Computed values

- La2RuRh3As4 [P-4m2]: r²SCAN G 63.6 GPa, Young's modulus of elasticity 167 GPa, Poisson ratio 0.31, volumetric mass density 8.85 g/cm3, incompressibility K 147 GPa, universal anisotropy 0.06
- MnGa3 [P42/mnm, tetragonal]: r²SCAN G 57.8 GPa, Young's modulus of elasticity 140 GPa, Poisson ratio 0.21, volumetric mass density 6.61 g/cm3, incompressibility K 80.9 GPa, universal anisotropy 0.62
- Co7Al [Fm-3m, cubic]: r²SCAN G 68 GPa
- La2Ir2Ga3 [C2/m]: r²SCAN G 35.9 GPa, Young's modulus of elasticity 96.8 GPa, Poisson ratio 0.35, volumetric mass density 10 g/cm3, incompressibility K 104 GPa, universal anisotropy 1.4
- Ni2PdCu9 [P4/mmm]: r²SCAN G 55.5 GPa, Young's modulus of elasticity 151 GPa, Poisson ratio 0.36, volumetric mass density 9.53 g/cm3, incompressibility K 175 GPa, universal anisotropy 1.8
- Th13O14Te12 [P4/nmm, tetragonal]: r2SCAN+rVV10 G 51 GPa, Young's modulus of elasticity 126 GPa
- hcp gold [P63/mmc, hexagonal]: r²SCAN G 24 GPa, Young's modulus of elasticity 69 GPa [observed: Au (Fm-3m): shear modulus = 27 GPa (polycrystal, pure, annealed), Young's modulus = 80 GPa]
- Sr2Si2Se5 [P21/c]: r2SCAN+rVV10 G 22.2 GPa, Young's modulus of elasticity 55.7 GPa, Poisson ratio 0.25, volumetric mass density 4.49 g/cm3, incompressibility K 37.2 GPa, universal anisotropy 0.35
- LaPdAs [P63/mmc, hexagonal]: r²SCAN G 42.1 GPa, Young's modulus of elasticity 111 GPa, Poisson ratio 0.31, volumetric mass density 7.90 g/cm3, incompressibility K 95.9 GPa, universal anisotropy 0.20
- Ba3HfTi2O9 [P-3m1, trigonal]: r²SCAN G 114 GPa, Young's modulus of elasticity 281 GPa, Poisson ratio 0.23, volumetric mass density 6.90 g/cm3, incompressibility K 177 GPa, universal anisotropy 0.02
- Ta2MoCo [P4/mmm, tetragonal]: r²SCAN G 80.3 GPa, Young's modulus of elasticity 215 GPa, Poisson ratio 0.34, volumetric mass density 13.7 g/cm3, incompressibility K 222 GPa, universal anisotropy 0.44
- Ta5Ge3B [P63/mcm, hexagonal]: r2SCAN+rVV10 G 128 GPa, Young's modulus of elasticity 322 GPa